Simulation summary

compound  space group  functional  result
BaGeF6  Fm-3m  DFT-r2SCAN  unit cell volume (Z = 4) 675.9 Å³
Ti2Nb3Ru5 intermetallic  C2/m, No. 12  DFT-PBEsol  unit-cell volume (20 atoms) 298.4 Å³
ordered In0.5Ga0.5Te  P-6m2, No. 187  PBEsol+D3(BJ)  volume of the conventional unit cell 242.6 Å³; number of atoms in the cell 8
scandium aluminum gallium nitride Sc2Al2GaN5  R-3m, No. 166  AM05  cell volume (hexagonal axes) 290.4 Å³; number of formula units Z 3; volume per atom 9.679 Å³